DFT results

r2SCAN shifted to the HSE06 gap gives YSbO3 in R3m a n_∞ of 1.93, an electronic dielectric constant of 3.72, a refractive index n (λ = 589 nm) of 1.98, a long-wavelength Δn of 0.053, a double refraction for 589 nm light of 0.064 and an Abbe value of 27. r2SCAN shifted to the HSE06 gap gives Li4GaOsO6 in C2 a n_∞ of 2.08, an electronic dielectric constant of 4.33, a refractive index n (λ = 589 nm) of 2.18, a long-wavelength Δn of 0.174, a double refraction for 589 nm light of 0.260 and an Abbe value of 9.6. r2SCAN shifted to the HSE06 gap predicts that wurtz-kesterite Ag2FeSiS4 has a n_∞ of 2.30, an electronic dielectric constant of 5.31, a refractive index n (λ = 589 nm) of 2.40, a long-wavelength Δn of 0.045, a double refraction for 589 nm light of 0.051 and an Abbe value of 15. r2SCAN+rVV10 shifted to the HSE06 gap predicts that RbK2BiCl6 in R3 has a n_∞ of 1.71, an electronic dielectric constant of 2.92, a refractive index n (λ = 589 nm) of 1.75, a long-wavelength Δn of 0.009, a double refraction for 589 nm light of 0.010 and an Abbe value of 25.